Calculated properties

With PET-OMAD-S (machine-learned potential), we obtain for tetragonal InScN<sub>2</sub> (space group P4/nmm, #129) a lowest optical phonon frequency at Γ (imaginary shown as negative) of 112.0 cm-1, an α<sub>V</sub>/3 (300 K) of 9.705 ppm/K, an in-plane (⊥ c) coefficient of linear thermal expansion at 300 K of 9.665 ppm/K, a linear expansion coefficient α<sub>∥c</sub> at 300 K of 9.786 ppm/K, a heat-capacity-weighted average of the mode Grüneisen parameters at 300 K of 1.891 and a heat capacity C<sub>p</sub> at 300 K of 81.96 J/(mol K).